Simulation summary

Calculations on EuO8RbS2 [C2/c] with r2SCAN yield a hull distance of 0.0 meV per atom, a cohesive energy of the solid of 4.76 eV atom⁻¹ and a mass density of 4.20 g/cm^3.